DFT results

According to EAM (force field), CuAu (Amm2) has a unit cell volume (Z = 2) of 60.53 Å³.

At the DFT-LDA level, Mo (I4/mmm) shows a volume of the conventional unit cell of 30.88 Å³, a number of atoms in the cell of 2 and a volume per atom of 15.44 Å³.

At the GGA-PBEsol level, mullite-type Fe₄Bi₂O₉ shows a volume of the unit cell (30 atoms) of 395.4 Å³ and a volume per atom of 13.18 Å³.

At the r²SCAN level, V₃FeN₄ (Cm) shows a unit-cell volume (Z = 2) of 143.0 Å³.

According to PET-OMAD-S (machine-learned potential), Bi (elemental bismuth) (P4/nmm) (remark: doubtful) has a unit cell volume of 66.66 Å³, a number of atoms in the cell of 2 and a volume per atom of 33.33 Å³.

According to r2SCAN+rVV10, CrSeBr (P3m1) has a unit cell volume of 69.34 Å³ and a number of formula units Z of 1.

At the HSE level, Zn₂MgAs₂ (P3̄m1) shows a unit cell volume of 96.25 Å³ and a number of atoms in the cell of 5.

At the r²SCAN level, Cs5KAsI3 (Amm2) shows a volume of the unit cell (20 atoms) of 1177 Å³.

At the GGA-PBEsol level, CdZnS₂ (P4̄m2) shows a conventional cell volume of 87.26 Å³ and a number of formula units Z of 1.

At the r²SCAN level, RhFe₂Ta (P4mm) shows a volume of the conventional unit cell of 219.4 Å³ and a number of formula units Z of 4.

According to r²SCAN, MnCrO4 (P21/c) has a cell volume of 111.4 Å³ and a number of atoms in the cell of 12.

According to GGA-PBEsol, CdTa₄C₃ (P6₃/mmc) has a volume of the unit cell (Z = 2) of 209.5 Å³ and a volume per atom of 13.09 Å³.